Calculated properties

r2SCAN predicts that LiCuPuSe3 in Cmcm, no. 63 has a sizes of spin moments (with spin-orbit coupling, Pu) of 4.10 μB.